At the r2SCAN+rVV10 level, tetragonal Al1 Cu1 In4 Se8 [P4̄2m, tetragonal] shows a square root of the per-axis mean-square displacement (MSD) of Cu at 298 K of 0.159 Å, a square root of the per-axis mean-square displacement (MSD) of In at 298 K of 0.116 Å, a square root of the per-axis mean-square displacement (MSD) of Al at 298 K of 0.111 Å and a square root of the per-axis mean-square displacement (MSD) of Se at 298 K of 0.117 Å. At the r2SCAN+U level, monoclinic B2 Co1 O4 [C2/c, monoclinic] shows a square root of the per-axis mean-square displacement (MSD) of Co at 298 K of 0.067 Å, a square root of the per-axis mean-square displacement (MSD) of B at 298 K of 0.061 Å and a square root of the per-axis mean-square displacement (MSD) of O at 298 K of 0.062 Å. At the r2SCAN+rVV10 level, trigonal Ga2 Mg2 S3 Te2 [P3̄m1, trigonal] shows a square root of the per-axis mean-square displacement (MSD) of Mg at 298 K of 0.123 Å, a square root of the per-axis mean-square displacement (MSD) of Ga at 298 K of 0.113 Å, a square root of the per-axis mean-square displacement (MSD) of Te at 298 K of 0.110 Å and a square root of the per-axis mean-square displacement (MSD) of S at 298 K of 0.111 Å. According to r2SCAN+rVV10, tetragonal As4 Be1 Cd1 Sn2 [I4̄2m, tetragonal] has a square root of the per-axis mean-square displacement (MSD) of Be at 298 K of 0.105 Å, a square root of the per-axis mean-square displacement (MSD) of Cd at 298 K of 0.117 Å, a square root of the per-axis mean-square displacement (MSD) of Sn at 298 K of 0.096 Å and a square root of the per-axis mean-square displacement (MSD) of As at 298 K of 0.095 Å. According to DFT-r2SCAN, monoclinic Cu1 S2 Sm1 [P2₁/c, monoclinic] has a square root of the per-axis mean-square displacement (MSD) of Sm at 298 K of 0.082 Å, a square root of the per-axis mean-square displacement (MSD) of Cu at 298 K of 0.120 Å and a square root of the per-axis mean-square displacement (MSD) of S at 298 K of 0.084 Å. At the DFT-r2SCAN level, IrN2 [P21/c] shows a square root of the per-axis mean-square displacement (MSD) of Ir at 298 K of 0.036 Å and a square root of the per-axis mean-square displacement (MSD) of N at 298 K of 0.051 Å. According to DFT-r2SCAN, cubic F6 Na1 Rb2 Rh1 [Fm3̄m, cubic] has a square root of the per-axis mean-square displacement (MSD) of Rb at 298 K of 0.120 Å, a square root of the per-axis mean-square displacement (MSD) of Na at 298 K of 0.101 Å, a square root of the per-axis mean-square displacement (MSD) of Rh at 298 K of 0.079 Å and a square root of the per-axis mean-square displacement (MSD) of F at 298 K of 0.125 Å. At the DFT-r2SCAN level, monoclinic Li4 O5 Se1 [C2/c, monoclinic] shows a square root of the per-axis mean-square displacement (MSD) of Li at 298 K of 0.109 Å, a square root of the per-axis mean-square displacement (MSD) of Se at 298 K of 0.066 Å and a square root of the per-axis mean-square displacement (MSD) of O at 298 K of 0.085 Å.